First-principles data

[r²SCAN] magnesium scandium sulfide in Cmmm, no. 65: unit cell volume (14 atoms) = 279.3 Å³
[SevenNet-l3i5 (machine-learned potential)] ilmenite TiFeO3: volume of the conventional unit cell (hexagonal axes) = 327.5 Å³, number of atoms in the cell = 30
[r2SCAN-L] RuCu2 in Cmcm, no. 63: unit cell volume = 152.2 Å³, number of formula units Z = 4
[HSE06] Ba2MgO3 in Immm (remark: doubtful: two programs disagree under PBEsol): volume of the conventional unit cell (12 atoms) = 203.2 Å³
[PET-OMat-S (machine-learned potential)] NiCu2Hg in P4/mmm, no. 123: cell volume V (4 atoms) = 55.16 Å³
[r2SCAN+rVV10] C22H24O6S2 in P-1, no. 2: unit cell volume (54 atoms) = 484.4 Å³, volume per atom = 8.970 Å³
[r2SCAN+rVV10] (pentafluorophenyl)silver(I) in Cmcm, no. 63: volume of the unit cell = 600.0 Å³, number of formula units Z = 4
[r²SCAN] Sr2MgIn12 in P4/nbm, no. 125: volume of the unit cell (30 atoms) = 849.0 Å³
[r2SCAN+rVV10] WGeAs in C2/m: cell volume V = 200.6 Å³, number of formula units Z = 4
[r²SCAN] wurtsalt ZnZrN2: unit cell volume = 49.12 Å³, number of atoms in the cell = 4
[BLYP] ScRhH6 in R-3m, no. 166: unit-cell volume (hexagonal axes) = 186.1 Å³, number of formula units Z = 3
[OFR2] Sc2AuAg in P4/mmm: volume of the unit cell (Z = 1) = 76.85 Å³, volume per atom = 19.21 Å³
[GGA-PBEsol] TaRu4 in I4/m, no. 87: cell volume (10 atoms) = 142.2 Å³
[GGA-PBE] manganese monoselenide in P42cm, no. 101: unit cell volume = 169.4 Å³, number of atoms in the cell = 8
[GGA-PBE] trimolybdenum phosphide in I-42m, no. 121: unit cell volume = 468.4 Å³, number of formula units Z = 8
[r2SCAN+U] K4NpO5 in P-1, no. 2: volume of the conventional unit cell = 355.2 Å³, number of atoms in the cell = 20, volume per atom = 17.76 Å³
[HSE06] Pd2AgS3 in P-3m1, no. 164: conventional cell volume (12 atoms) = 224.3 Å³
[r2SCAN+rVV10] La3InTe6 in P21/m, no. 11: volume of the unit cell (20 atoms) = 679.4 Å³
[r2SCAN+rVV10] GdErH2Br4 in P-6m2, no. 187: conventional cell volume = 175.7 Å³, number of formula units Z = 1
[r2SCAN+rVV10] CaNaSCl in R3m, no. 160: unit cell volume (hexagonal axes, Z = 3) = 287.2 Å³
[LDA] ZnO in F-43m: cell volume V (Z = 4) = 92.01 Å³
[RPBE] elemental ruthenium in Fm-3m, no. 225: unit cell volume = 55.97 Å³, number of atoms in the cell = 4
[r²SCAN] Rh2AuIn2 in P4/mbm: unit-cell volume = 175.5 Å³, number of atoms in the cell = 10
[r²SCAN] NiAl3Ge3 in P4/nmm, no. 129: cell volume (14 atoms) = 239.4 Å³